Compound & Space group & Theory & Remark & Result \\
\hline
Ti23N40 & I4/mmm & DFT-r2SCAN & - & total spin moment per formula unit 0.00 μB \\
rhombohedral La$_{2}$Co$_{15}$Al$_{2}$ & R$\bar{3}$m & DFT-r2SCAN & - & net magnetic moment 23.26 μB per formula unit \\
V5CrGa2 & I4/mmm & DFT-r2SCAN & - & magnetic moment 0.00 μB per formula unit \\
tetragonal Gd$_{2}$CuO$_{4}$ (gadolinium cuprate) & I4/mmm & HISS & other calculations of this phase find no net moment & magnetic moment per formula unit 14.08 μB \\
orthorhombic NaFeF$_{4}$ (sodium tetrafluoroferrate) & Cmcm & r2SCAN+U & the magnetic order is undecided & magnetic moment per formula unit 5.00 μB \\
hexagonal Ni$_{2}$Te$_{3}$ & P6$_{3}$/mmc & DFT-r2SCAN & - & net magnetic moment 0.00 μB per formula unit \\
rhombohedral Pb$_{3}$Nb$_{4}$O$_{13}$ & R3m & DFT-r2SCAN & - & magnetic moment 0.00 μB per formula unit \\
hexagonal Ba$_{3}$In & P6$_{3}$/mmc & DFT-r2SCAN & - & total magnetic moment per formula unit 0.82 μB \\